DD-r2SCANH with spin-orbit coupling gives Ra2GaSbS5 [Pnma] a bandgap difference (lowest direct − fundamental, DD-r2SCANH) of 0.03 eV.

DD-r2SCANH with spin-orbit coupling predicts that AlGeTe3 [P-31m] has a bandgap difference (lowest direct − fundamental, DD-r2SCANH) of 0.09 eV.

DD-r2SCANH with spin-orbit coupling predicts that MoTeSe [P63mc] has a bandgap difference (lowest direct − fundamental, DD-r2SCANH) of 0.39 eV.